Crystal & Symmetry & Method & Total spin moment [μB/formula unit] \\
\hline
RbInGeCl6 & F-43m & r2SCAN & 0.00 \\
PbBiFeTiO6 & Imm2, #44 & r2SCAN+U & 0.00 \\
Cu3Te2 & P-421m & r2SCAN & 0.00 \\
CsTaO3 & P4mm, #99 & r2SCAN & 0.00 \\